sodium ferrate(IV) (No. 2) | DFT-HSE06 | computed E_gap: 2.5 eV
ZrRuPtIn (F-43m) | DFT-r2SCAN | bandgap calculated with spin–orbit coupling (SOC): 0.00 eV
Ir₂TiGe (No. 139) | DFT-r2SCAN | computed E_gap: 0.0 eV
Hf₂ZrC₃ (No. 164), (10-10) surface plane, terminated by half a plane of ZrC, with HfC beneath | DFT-r2SCAN | isotropic surface stress f (tensile positive): -0.7 N/m
ordered AgTe₁.₅S₀.₅ (No. 9) | r2SCAN+rVV10 | stiffness coefficient c44: 21.3 GPa | stiffness coefficient c55: 14.0 GPa | stiffness coefficient c66: 15.9 GPa | stiffness coefficient c15: -0.6 GPa | stiffness coefficient c25: -13.8 GPa | stiffness coefficient c35: -10.7 GPa
KNaCdTe₂ (No. 119) | r2SCAN+rVV10 | conduction-band density-of-states effective mass: 0.19 m0 | conduction-band effective DOS at 300 K: 2e+18 per cm³ | energy separation to the next conduction band: 1.43 eV | mh: 0.56 m0 | effective hole mass for density of states calculations: 2.4 m0 | effective density of states in the valence band at 300 K: 9.3e+19 per cm³
elpasolite-type (NH₄)₂NaInF₆, holes | r2SCAN + spin-orbit coupling (remark: The holes are so heavy that they may hop rather than move in bands, which the calculation assumes) | Seebeck coefficient at 600 K and a carrier concentration of 1e+18 cm⁻³: 933 μV/K | Seebeck coefficient at 600 K and a carrier concentration of 1e+19 cm⁻³: 735 μV/K | Seebeck coefficient at 600 K and a carrier concentration of 1e+20 cm⁻³: 537 μV/K | Seebeck coefficient at 600 K and a carrier concentration of 1e+21 cm⁻³: 338 μV/K
Zr6NiAs2 (P-62m) | DFT-r2SCAN | volume-specific absorption cross-section σ_abs/V of a small sphere in H₂O (400–700 nm): 15 μm²/μm³ | volume-specific absorption cross-section σ_abs/V of a small sphere in H₂O (700–1350 nm): 4.4 μm²/μm³
Hf₃Ru₂Pt (No. 123) | DFT-r2SCAN | R(450 nm): 40 % | R(550 nm): 43 % | R(633 nm): 52 % | R(650 nm): 54 %
Mg2In4AlZnSn4 (I222), -1.5% biaxial strain in the (010) plane, other dimensions held | DFT-r2SCAN (remark: doubtful) | electronic DOS in a window of about ±0.4 eV centered on the Fermi energy: 0.331 states/eV per atom | energy relative to the unstrained structure: 4.031 meV/atom
Ti₃CuN (No. 63) | DFT-r2SCAN | real part of the dielectric function at 633 nm: -2.6 | imaginary permittivity ε″ at 633 nm: 19
Ba6Tc2ON6 (R-3) | DFT-r2SCAN | orbital-resolved DOS at EF for Ba 5d (eV⁻¹ per Ba atom): 0.22 | orbital-resolved DOS at EF for Tc 4d (eV⁻¹ per Tc atom): 1.24 | orbital-resolved DOS at EF for O 2p (eV⁻¹ per O atom): 0.028 | orbital-resolved DOS at EF for N 2p (eV⁻¹ per N atom): 0.29
Co₂MnNb₄Se₁₂ (No. 12) | r2SCAN+rVV10 | EF-referenced center of mass of the occupied Se 4p partial DOS: -3.36 eV
AgMn₃O₈ (No. 12), temperature: 300 K | r2SCAN+U | cubic anharmonic force as a percentage of the harmonic force at classical thermal displacements: 18 | percentage of the inverse lifetime of heat-carrying phonons due to four-phonon collisions: 12 | 100 × κC/(κP + κC): 8
Mn₂ZnAs₂ (No. 164) | PBE0 (remark: in its own antiferromagnetic order) | net magnetization: 0.0 μ_B/atom
La₂CuRhO₆ (No. 2) | r2SCAN+U | 4d orbital population per Rh atom (occupied states): 7.0 | EF-referenced center of mass of the occupied Rh 4d partial DOS: -3.38 eV | 2p orbital population per O atom (occupied states): 4.9 | EF-referenced center of mass of the occupied O 2p partial DOS: -3.29 eV
Zr₃NiIr₂ZnGa₂ (No. 38) | DFT-r2SCAN | L* (CIELAB colour): 78 | redness (a*): 1 | CIELAB b*: -1 | chroma in the CIE L*a*b* colour space: 1
NaAu(IO₃)₄ (No. 1), holes | r2SCAN + spin-orbit coupling (remark: The holes are so heavy that they may hop rather than move in bands, which the calculation assumes) | Seebeck coefficient at 900 K and a carrier concentration of 1e+18 cm⁻³: 817 μV/K | Seebeck coefficient at 900 K and a carrier concentration of 1e+19 cm⁻³: 619 μV/K | Seebeck coefficient at 900 K and a carrier concentration of 1e+20 cm⁻³: 420 μV/K | Seebeck coefficient at 900 K and a carrier concentration of 1e+21 cm⁻³: 222 μV/K
ZnNbF6 (R-3), neutral F interstitial, 32-atom cell | DFT-r2SCAN | maximum atomic displacement in the host lattice: 1.469 Å
Ca₄Zr₃TaN₈ (No. 166) | DFT-r2SCAN | mean Bader atomic volume of calcium: 11.5 Å3 | mean Bader atomic volume of zirconium: 11.0 Å3 | mean Bader atomic volume of tantalum: 10.7 Å3 | mean Bader atomic volume of nitrogen: 14.6 Å3
WCrNi₁₄ (No. 123) | DFT-r2SCAN | D(EF): 1.15 per eV per atom
GaTi₈N₄ (No. 87) | DFT-r2SCAN | D(EF): 0.51 per eV per atom
DyLuCu2O4 (P2/m) | optB86b-vdW | formation energy per atom: -2.5 eV per atom
Cs₂RbCo(CN)₆ (No. 14) | DFT-r2SCAN | ΔE_hull: 26 meV/atom | atomization energy per atom: 5.33 eV per atom | mass per unit volume: 2.63 g/cm^3
CaTi2O4-type magnesium aluminate, point defect Mn(Mg), substituted fraction x = 1/6 | PBEsol+DMFT | maximum PM-phase persistent d-shell moment: 4.834 μB | largest equal-time local magnetic moment of any d shell: 4.850 μB
La-123 (La-123) | DFT-r2SCAN | stiffness coefficient c11: 214 GPa | stiffness coefficient c12: 111 GPa | stiffness coefficient c13: 72.8 GPa | stiffness coefficient c22: 238 GPa | stiffness coefficient c23: 69.4 GPa | stiffness coefficient c33: 179 GPa
BaAg2Pb2 (I4/mmm) | HSE12s+SOC | V/N: 29 A^3/atom
zirconium pentatelluride (No. 8) | r2SCAN + spin-orbit coupling (remark: The undoped crystal's own electrons and holes change the coefficient by 10 μV/K or more up to 10¹⁸ per cm³ at 300 K, up to 10¹⁹ at 600 K and up to 10²⁰ at 900 K, and the second set's often at heavier doping and lower temperature too. Those values hang on the gap, and on giving electrons and holes the same relaxation time. r2SCAN usually makes a gap too narrow. HSE06 gives these bands a gap of 0.29 eV) | S (undoped, third-best conducting axis, 300 K): -105 μV/K | S (undoped, third-best conducting axis, 600 K): -81 μV/K | S (undoped, third-best conducting axis, 900 K): -48 μV/K
melt-quenched amorphous hafnium aluminum zirconium oxide (Al/(Hf+Al+Zr) = 0.2, Zr/(Hf+Al+Zr) = 0.2) | r2SCAN+rVV10 (remark: a learned potential made the glass; this method failed its lab check; its conductivities tend to be low) | κAF at 600 K: 1.08 W/(m·K)
K₂Be₂O₃ (No. 14) | DFT-r2SCAN | ΔE_hull: 13 meV/atom | atomization energy per atom: 4.85 eV per atom | mass per unit volume: 2.58 g/cm^3
K₄CdAsP (No. 160) | r2SCAN+rVV10 | ΔE_hull: 0.0 meV/atom | atomization energy per atom: 2.16 eV per atom | mass per unit volume: 2.44 g/cm^3
PbInSeI (No. 160) | Boltzmann equation in r2SCAN+rVV10 | off-diagonal fraction κOD/κL at 300 K (BTE, r2SCAN): 17.00 % | lattice thermal conductivity anisotropy ratio κ_max/κ_min at 300 K (BTE, r2SCAN): 1.20 | smallest eigenvalue of the κL tensor at 300 K (r2SCAN-BTE): 0.68 W/(m·K) | average frequency-normalised phonon linewidth at 300 K (Boltzmann transport, r2SCAN): 7.40 % | average lattice thermal conductivity at 300 K (r2SCAN+rVV10): 0.77 W/(m·K)